{"compound": "In₅Al₂P₇", "space_group": "R3m", "method": "PBEsol", "remark": "doubtful", "mean electronic relative permittivity": 10.20, "mean lattice thermal conductivity at 300 K [W/(m K)]": 26.22, "lattice thermal conductivity across the c axis at 300 K [W/(m K)]": 28.98, "lattice thermal conductivity along the c axis at 300 K [W/(m K)]": 20.70, "mean lattice thermal conductivity at 300 K with a single isotope of each element [W/(m K)]": 26.31, "long-wavelength refractive index (mean over directions)": 3.194}
{"compound": "orthorhombic lanthanum scandate", "space_group": "Pnma", "system": "O self-interstitial, at the defect's most favorable μ limit", "method": "r2SCAN with HSE06 band edges", "formation energy with Fermi level in mid gap [eV]": 1.41}
{"compound": "Y₃CoGa₃Sn₂", "space_group": "P6̄2m", "method": "r2SCAN", "states at Fermi level with spin-orbit coupling [per eV per atom]": 0.34}
{"compound": "Y₂ZnSnGe", "space_group": "Pmmn", "method": "r2SCAN", "plasma frequency [eV]": 2.27, "rms Fermi velocity [×10⁵ m/s]": 4.51, "resistivity times mean free path [×10⁻¹⁶ Ω m²]": 45.7, "lowest plasma frequency [eV]": 1.96, "highest plasma frequency [eV]": 2.59, "resistivity times mean free path along best axis [×10⁻¹⁶ Ω m²]": 38.1}
{"compound": "Fe₂Rh₅Ga", "space_group": "Pbam", "method": "r2SCAN+SOC", "spin magnetisation [T]": 1.03}
{"compound": "Ba2CuMoO6", "space_group": "I4/mmm", "method": "r2SCAN+U", "mean Bader charge (Ba) [e]": 1.61, "mean Bader charge (Cu) [e]": 1.26, "mean Bader charge (Mo) [e]": 2.86, "mean Bader charge (O) [e]": -1.22}
{"compound": "YPd₂Au₃", "space_group": "Imm2", "method": "r2SCAN", "states at the Fermi level per eV per atom of its element (Y 4d)": 0.22, "states at the Fermi level per eV per atom of its element (Pd 4d)": 0.13, "states at the Fermi level per eV per atom of its element (Au 5d)": 0.048}
{"compound": "GaBP₂", "space_group": "P4̄m2", "system": "+0.5% [001] uniaxial strain", "method": "PBEsol", "energy relative to the unstrained cell [meV/atom]": 0.218, "uniaxial stress, positive in tension [GPa]": 0.949}
{"compound": "Cs₂Hg₃I₈", "space_group": "Cm", "method": "LDA", "formation energy [eV/atom]": -0.7}
{"compound": "Dy₃InN(110) surface", "space_group": "Pm3̄m", "system": "outermost layer 2 Dy, subsurface DyInN and, on the other side, outermost layer DyInN, subsurface 2 Dy", "method": "r2SCAN", "mean surface energy [J/m²]": 1.63, "mean tensile surface stress averaged over directions [N/m]": 1.2}
{"compound": "NiRhB", "space_group": "C2/m", "method": "r2SCAN", "magnetic moment [μB/atom]": 0.0}
{"compound": "Rb₂CdPbTe₄", "space_group": "I4̄2m", "method": "HSE06", "volume [Å³/atom]": 38}
{"compound": "Ta₂CoNiIr₂Zn₂", "space_group": "P4̄m2", "method": "r2SCAN", "formation energy [eV/atom]": -0.4}
{"compound": "B2 TiRu", "system": "-1% [111] uniaxial strain", "method": "HSE06", "density of states within about 0.2 eV of the Fermi level [states/eV per atom]": 0.156, "mean Fermi velocity [10⁵ m/s]": 8.925, "energy relative to the unstrained cell [meV/atom]": 1.477, "uniaxial stress, positive in tension [GPa]": -3.051}
{"compound": "Pb₃SnTe₄(123̄8) surface", "space_group": "R3̄m", "method": "r2SCAN+rVV10", "surface energy [J/m2]": 0.4}
{"compound": "KBa₂PO", "space_group": "P4/mmm", "method": "PBEsol", "hole mass (harmonic mean over directions) [m_e]": 0.232, "shear modulus (Hill average) [GPa]": 27.48, "Young's modulus (Hill average) [GPa]": 68.43, "elastic constant C11 [GPa]": 92.89, "elastic constant C12 [GPa]": 32.52}
{"compound": "Hf₂Ni/α-Ga₂O₃(0001)", "method": "r2SCAN with HSE06 band edges", "remark": "this method failed its lab check", "electron barrier [eV]": -0.22, "hole barrier [eV]": 4.84}
{"compound": "FePt6Cu", "space_group": "I4/mmm", "method": "PBEsol", "lattice constant a [Å]": 5.440, "lattice constant c [Å]": 7.678, "density [g/cm³]": 18.85, "mean distance to the nearest neighbour [Å]": 2.717}
{"compound": "Mg₂CdO₃", "space_group": "P3̄m1", "system": "In-for-Cd substitution", "method": "HSE06", "transition level above valence band (+1/0) [eV]": 3.62, "transition level below conduction band (+1/0) [eV]": 0.03}
{"compound": "MgCd3S4", "space_group": "P3m1", "system": "+1.5% uniaxial strain along [0001]", "method": "LDA", "volume [Å³/atom]": 24}
{"compound": "Sr3CaRh", "space_group": "C2/m", "method": "r2SCAN", "elastic constant (C44) [GPa]": 11.1, "elastic constant (C55) [GPa]": 11.6, "elastic constant (C66) [GPa]": 12.8, "elastic constant (C15) [GPa]": 3.4, "elastic constant (C25) [GPa]": 0.6, "elastic constant (C35) [GPa]": 5.1}
{"compound": "LaCo₄B", "space_group": "P6/mmm", "system": "Zr-for-La substitution (18-fold site), sublattice concentration 1/6", "method": "PBEsol", "density of states within about 0.4 eV of the Fermi level [states/eV per atom]": 1.135, "spin polarisation near the Fermi level [%]": -50.86, "net spin moment of the cell [μB]": 18.66, "largest spin moment on one atom [μB]": 1.546}
{"compound": "La₃Ge₂S₈I", "space_group": "C2/c", "method": "r2SCAN+rVV10", "calculated least direct gap with spin-orbit coupling [eV]": 2.38, "measured": "band gap 3.1 eV (monoclinic)"}
{"compound": "SrMg₅Zn₂", "space_group": "Immm", "method": "r2SCAN", "shear modulus [GPa]": 21.7, "Young's modulus [GPa]": 54.9, "Poisson ratio": 0.26, "density [g/cm³]": 2.97, "hydrostatic bulk modulus [GPa]": 37.9, "universal anisotropy index": 1.9}
{"compound": "ScZnGa₂", "space_group": "R3̄m", "method": "PBEsol", "lowest optical phonon at the zone centre (negative if imaginary) [cm⁻¹]": 87.41}
{"compound": "ordered Mg₀.₅Hg₀.₅SnP₂", "space_group": "I4̄", "method": "r2SCAN+rVV10", "formation energy [eV/atom]": -0.2}
{"compound": "Mg₁₄CoFeO₁₆", "space_group": "Pmmm", "method": "r2SCAN+U", "magnetic moment [μB/atom]": 0.0}
{"compound": "BaAg₂TiS₄", "space_group": "I222", "system": "conduction-band electrons", "method": "r2SCAN+SOC", "remark": "The undoped crystal's own electrons and holes change the coefficient by 10 μV/K or more up to 10¹⁸ per cm³ at 600 K and up to 10¹⁹ at 900 K, and the second set's often at heavier doping and lower temperature too. Those values, of which some even have their sign reversed, hang on the gap, and on giving electrons and holes the same relaxation time. r2SCAN usually makes a gap too narrow. HSE06 gives these bands a gap of 1.25 eV", "Seebeck coefficient at 600 K (doping 1e+18 per cm³) [μV/K]": -474, "Seebeck coefficient at 600 K (doping 1e+19 per cm³) [μV/K]": -445, "Seebeck coefficient at 600 K (doping 1e+20 per cm³) [μV/K]": -257, "Seebeck coefficient at 600 K (doping 1e+21 per cm³) [μV/K]": -113}
{"compound": "BeSiAsP", "space_group": "I2₁2₁2₁", "method": "r2SCAN", "bulk modulus [GPa]": 91}
{"compound": "Sc6InP2Se3", "space_group": "C2/m", "method": "r2SCAN", "field gradient Vzz (In) [×10²¹ V/m²]": 11.8, "field gradient's asymmetry (In)": 0.37, "quadrupole coupling size (In) [MHz]": 221, "highest NQR line (In) [MHz]": 36.4, "field gradient Vzz (P) [×10²¹ V/m²]": 0.35, "field gradient's asymmetry (P)": 0.08}
{"compound": "Sn₄AsSe₇", "space_group": "Cm", "method": "r2SCAN+rVV10", "electrons per atom (filled shells, Sn 5s)": 1.6, "band centre from the Fermi level (filled shells, Sn 5s) [eV]": -6.62, "electrons per atom (filled shells, Sn 5p)": 1.9, "electrons per atom (filled shells, As 4s)": 1.9, "band centre from the Fermi level (filled shells, As 4s) [eV]": -10.80, "electrons per atom (filled shells, As 4p)": 2.8}
{"compound": "CuIn₃Sb₂Te₂", "space_group": "P4̄m2", "method": "Boltzmann equation in r2SCAN+rVV10", "share of the lattice thermal conductivity that is tunnelling between modes at 300 K by the Boltzmann equation in r2SCAN [%]": 1.07, "ratio of the best direction's lattice thermal conductivity to the worst's at 300 K by the Boltzmann equation in r2SCAN": 1.29, "lattice thermal conductivity in its worst direction at 300 K by the Boltzmann equation in r2SCAN [W/(m K)]": 5.83, "mean width of the phonons, as a share of their frequency, at 300 K by the Boltzmann equation in r2SCAN [%]": 1.36, "mean lattice thermal conductivity at 300 K by the Boltzmann equation in r2SCAN [W/(m K)]": 6.97}